Crystal	Space group	Case	Method	Remark	Result
In2AlSb3	I-4m2	substitutional Mg on the In site (MgIn), growth conditions giving the lowest defect formation energy	r2SCAN+rVV10 with HSE06 band edges	-	formation energy for E_F in the middle of the band gap 0.23 eV
Cd3HgS2Te2	P3m1	at 6 GPa	PBEsol	without LO-TO splitting	top zone-centre optical mode 308 1/cm
gadolinium pyrosilicate (Gd2Si2O7)	C2/m	-	r²SCAN	-	magnetization M 0.00 μB per atom
Na2UF6	P-3	-	HSE06	-	calculated minimum direct band gap 3.71 eV
Cd7ZnTe8	F-43m	H interstitial (H_{i}), growth conditions giving the lowest defect formation energy	r2SCAN+rVV10 with HSE06 band edges	-	defect formation energy ΔH_D,q (q = +1, E_F = E_V) 1.04 eV; defect formation energy ΔH_D,q (q = -1, E_F = E_V) 3.07 eV
tetragonal MgSiAs2(101)/orthorhombic Ba2PdF6(100) junction	-	-	r2SCAN+rVV10	-	W_sep 1.21 J/m2; shortest interatomic distance across the interface 1.70 Å; interface dipole (ID) 0.41 eV
K3PbPu3S8	R-3m	-	HSE06	-	calculated VBM–CBM gap 0.57 eV
Sc2VC2	C2/c	-	r²SCAN	-	unscreened Drude ħω_p 2.56 eV; minimum unscreened plasma energy over polarizations 2.21 eV; energy of the lowest plasmon mode 13.79 eV; fraction of incident sunlight absorbed by an opaque specimen 55 %; daylight transmittance of a 10 nm film 40 %; width of the hyperbolic region 0.00 eV